Computed values

r2SCAN+U gives paraelectric hexagonal YMnO3 (#194) an EFG tensor eigenvalue V_zz for Y of 11.5 ×10²¹ V/m², an asymmetry parameter of the electric field gradient at Y of 0.00, an EFG tensor eigenvalue V_zz for Mn of -0.73 ×10²¹ V/m², an asymmetry parameter of the electric field gradient at Mn of 0.12, a magnitude of e²qQ/h at the Mn site of 5.86 MHz and a highest ν_NQR(Mn) of 1.75 MHz.

r2SCAN+U predicts that Li2BiPuO6 (#148) has an EFG tensor eigenvalue V_zz for Li of 0.138 ×10²¹ V/m², an asymmetry parameter of the electric field gradient at Li of 0.00, a magnitude of e²qQ/h at the Li site of 0.134 MHz, a highest ν_NQR(Li) of 0.067 MHz, an EFG tensor eigenvalue V_zz for Bi of -13.8 ×10²¹ V/m² and an asymmetry parameter of the electric field gradient at Bi of 0.00.

r2SCAN predicts that Dy3CuSiSe7 (P63) has an EFG tensor eigenvalue V_zz for Cu of 8.10 ×10²¹ V/m², an asymmetry parameter of the electric field gradient at Cu of 0.00, a magnitude of e²qQ/h at the Cu site of 43.1 MHz, a highest ν_NQR(Cu) of 21.5 MHz, an EFG tensor eigenvalue V_zz for Si of -0.66 ×10²¹ V/m² and an asymmetry parameter of the electric field gradient at Si of 0.00.

r2SCAN predicts that RaAl2O(BO3)2 (#155) has an EFG tensor eigenvalue V_zz for B of 2.70 ×10²¹ V/m², an asymmetry parameter of the electric field gradient at B of 0.00, a magnitude of e²qQ/h at the B site of 2.65 MHz and a highest ν_NQR(B) of 1.33 MHz.